r2SCAN+rVV10 run on KMo3S3 [P6_3/m, hexagonal] finished: unit cell volume = 289.7 Å³, number of atoms in the cell = 14
MACE-MPA-0+D3(BJ) (machine-learned potential) run on Sb4O4SeS [Pm] finished: cell volume = 205.3 Å³, number of atoms in the cell = 10
DFT (r2SCAN) run on chalcopyrite silver indium disulfide finished: unit cell volume (Z = 4) = 393.9 Å³
LAK run on Sn2GeSi [C2/m, monoclinic] finished: cell volume V = 470.7 Å³, number of atoms in the cell = 16, volume per atom = 29.42 Å³
DFT-PBEsol run on KBiTi2O6 [Pmm2, orthorhombic] finished: conventional cell volume = 126.5 Å³, number of formula units Z = 1, volume per atom = 12.65 Å³
WC run on ScInSiGeO7 [P1, triclinic] finished: unit cell volume (11 atoms) = 135.0 Å³
PBE+D3 run on EuIn2As2 [P6_3/mmc, hexagonal] finished: volume of the unit cell (10 atoms) = 272.9 Å³
hybrid DFT (HSE06) run on Mg2Si [Fm-3m] finished: conventional cell volume (Z = 4) = 254.5 Å³
vdW-DF3-opt2 run on HfMn2As2 [I4/mmm] finished: volume of the unit cell = 147.3 Å³, number of formula units Z = 2, volume per atom = 14.73 Å³
DFT (r2SCAN) run on cubic SrVO3 [Pm-3m] finished: unit cell volume (5 atoms) = 56.65 Å³
PET-OMat-S (machine-learned potential) run on Zr3AlN [Cmcm, orthorhombic] finished: volume of the conventional unit cell = 350.8 Å³, number of atoms in the cell = 20, volume per atom = 17.54 Å³
DFT-PBEsol run on zincblende cadmium(II) selenide finished: unit cell volume (8 atoms) = 225.9 Å³
PET-OMAD-S (machine-learned potential) run on Hf2ZrSi3N8 [P1] finished: unit-cell volume = 162.3 Å³, number of atoms in the cell = 14, volume per atom = 11.59 Å³
DFT (r2SCAN) run on B20 chromium monogermanide (remark: doubtful) finished: volume of the conventional unit cell = 111.1 Å³, number of formula units Z = 4
DFT (r2SCAN) run on VO [Pm-3m] finished: volume of the conventional unit cell = 59.34 Å³, number of formula units Z = 3
DFT-PBE run on K3RbSeO4 [R3m, rhombohedral] finished: unit cell volume (hexagonal axes) = 639.8 Å³, number of atoms in the cell = 27
MACE-MPA-0+D3(BJ) (machine-learned potential) run on As4SOSe4 [Cm, monoclinic] finished: cell volume = 470.9 Å³, number of atoms in the cell = 20
PET-OMat-S (machine-learned potential) run on Be2Ge2P3Sb [C2, monoclinic] finished: cell volume = 313.2 Å³, number of atoms in the cell = 16, volume per atom = 19.58 Å³
SevenNet-0 (machine-learned potential) run on Cd3Mg3S5Te [P3m1, trigonal] finished: cell volume = 313.5 Å³, number of atoms in the cell = 12
DFT (r2SCAN) run on Mg4PbSiO8 [P3m1, trigonal] finished: unit cell volume = 161.3 Å³, number of formula units Z = 1
DFT-PBEsol run on Ge5C [Imm2, orthorhombic] finished: conventional cell volume (12 atoms) = 223.3 Å³, volume per atom = 18.61 Å³
r2SCAN+rVV10 run on Cu3SF [I-4, tetragonal] finished: unit-cell volume (Z = 8) = 546.8 Å³
DFT (r2SCAN) run on SnSi2O6 [C2/c, monoclinic] finished: unit-cell volume = 436.7 Å³, number of formula units Z = 4
PET-MAD-S 1.6 (machine-learned potential) run on In2Ga2As3Sb [R3m, rhombohedral] finished: cell volume (hexagonal axes) = 651.3 Å³, number of formula units Z = 3